Computed values

| Compound | Space group | Theory | Result |
|---|---|---|---|
| tetragonal CaPt2O4 | No. 131 | r2SCAN+rVV10 | volume of the conventional unit cell (14 atoms) 180.9 Å³; volume per atom 12.92 Å³ |
| hexagonal Li2HfN2 | No. 186 | r2SCAN | volume of the conventional unit cell (Z = 2) 101.7 Å³ |
| orthorhombic TiMoTe4 | No. 59 | rVV10 | volume of the conventional unit cell (12 atoms) 327.9 Å³ |
| SrCaTi2O6 | Fm-3m | MACE-MPA-0+D3(BJ) (machine-learned potential) | volume of the conventional unit cell 471.3 Å³; number of formula units Z 4 |
| cubic LiMgPdHg | No. 216 | optB86b-vdW | volume of the conventional unit cell (16 atoms) 270.7 Å³ |
| cubic MgHfPd2 | No. 225 | LAK | volume of the conventional unit cell (16 atoms) 282.8 Å³ |
| YLuV2Se8 | I-4 | SevenNet-l3i5 (machine-learned potential) | volume of the conventional unit cell 581.2 Å³; number of formula units Z 2 |
| monoclinic ZrTa3N6 | No. 11 | r2SCAN | volume of the conventional unit cell (Z = 2) 205.0 Å³ |
| cubic Ge5C3 | No. 215 | GFN1-xTB (tight binding) | volume of the conventional unit cell 122.5 Å³; number of atoms in the cell 8 |
| orthorhombic MoRuAl4 | No. 65 | PET-OMAD-S (machine-learned potential) | volume of the conventional unit cell 172.2 Å³; number of formula units Z 2 |
| rhombohedral BaPbSeTe | No. 160 | PBEsol | volume of the conventional unit cell (hexagonal axes) 415.7 Å³; number of formula units Z 3 |
| rhombohedral PbC6Cl2 | No. 166 | r2SCAN+rVV10 | volume of the conventional unit cell (hexagonal axes, Z = 3) 453.9 Å³ |
| orthorhombic CsCuCoF6 | No. 74 | PBE+U | volume of the conventional unit cell 564.1 Å³; number of formula units Z 4; volume per atom 15.67 Å³ |
| rhombohedral PdNi | No. 166 | r2SCAN | volume of the conventional unit cell (hexagonal axes) 78.78 Å³; number of atoms in the cell 6 |
| orthorhombic Cu4TeS3 | No. 31 | r2SCAN | volume of the conventional unit cell 301.8 Å³; number of atoms in the cell 16 |
| tetragonal Zn2InSn2 | No. 139 | PBEsol | volume of the conventional unit cell 227.1 Å³; number of atoms in the cell 10 |